Simulation summary

MgLa2HfO6 (space group R-3) was studied in TM, where its unit cell volume (hexagonal axes, Z = 3) equals 388.3 Å³ and its volume per atom equals 12.94 Å³. InGaSe₂ (space group #164) was studied in DFT-LDA, where its volume of the conventional unit cell equals 208.2 Å³ and its number of formula units Z equals 2. Ti8C3N2 (space group C2/m) was studied in DFT (r2SCAN), where its unit cell volume (Z = 2) equals 312.8 Å³ and its volume per atom equals 12.03 Å³. Cs₂NaLuAl₂V₈Si₁₄O₄₆ (space group #3) was studied in r²SCAN+U+rVV10, where its volume of the conventional unit cell (Z = 1) equals 1037 Å³. TiCrO₄ (space group #65) was studied in PET-OMat-S (machine-learned potential), where its unit-cell volume equals 124.4 Å³, its number of formula units Z equals 2 and its volume per atom equals 10.36 Å³. Within r²SCAN+D3(BJ), COS (space group #160) is found to have a unit cell volume (hexagonal axes, 9 atoms) of 187.4 Å³. WReO₆ (space group #123) was studied in PET-OMAD-S (machine-learned potential), where its unit cell volume (8 atoms) equals 107.9 Å³. CoRh3Pt2Al8 (space group Cm) was studied in DFT (r2SCAN), where its unit cell volume (Z = 2) equals 404.9 Å³ and its volume per atom equals 14.46 Å³. Pd4GaSi (space group Pnma) was studied in DFT (r2SCAN), where its conventional cell volume (24 atoms) equals 349.7 Å³. Within PET-OMAD-S (machine-learned potential), B2NP (space group P-4m2) is found to have a volume of the unit cell of 34.62 Å³ and a number of atoms in the cell of 4. scheelite-type NaBiW₂O₈ (space group #82) was studied in DFT (PBEsol), where its unit cell volume equals 315.1 Å³ and its number of formula units Z equals 2. ordered Si₀.₅Ge₀.₅ (space group #45) was studied in DFT (PBE), where its cell volume (16 atoms) equals 320.0 Å³ and its volume per atom equals 20.00 Å³.